Simulation summary

When CuPO3 in C2/m is calculated with r²SCAN, the Cu 3d orbital occupancy per atom is 9.7, the occupied Cu 3d band center relative to the valence band maximum is -1.14 eV, the P 3p orbital occupancy per atom is 1.1, the occupied P 3p band center relative to the valence band maximum is -8.57 eV, the O 2p orbital occupancy per atom is 4.8 and the occupied O 2p band center relative to the valence band maximum is -6.32 eV. We ran r2SCAN+rVV10 shifted to the HSE06 gap on Eu2TeBr2 in R-3m and found that its theoretical excess of the optical onset over the energy gap is 0.28 eV, its optical absorption edge at 10 μm⁻¹ (direct transitions only) is 2.46 eV, its optical absorption coefficient for vertical transitions at a wavelength of 589 nm is 0.00 per μm and its ideal solar cell efficiency η (thickness L = 0.5 μm, direct absorption) is 12.5 %. When C17H17N3Zn in C2/c is calculated with r2SCAN+rVV10, the N 2p orbital occupancy per atom is 3.4, the occupied N 2p band center relative to the valence band maximum is -4.66 eV, the H 1s orbital occupancy per atom is 0.7, the occupied H 1s band center relative to the valence band maximum is -6.51 eV, the Zn 3d orbital occupancy per atom is 9.9 and the occupied Zn 3d band center relative to the valence band maximum is -4.39 eV. We ran r²SCAN on Ce3Pd6Sb5 in Pmmn and found that its density of states at the Fermi level with spin-orbit coupling is 0.56 per eV per atom.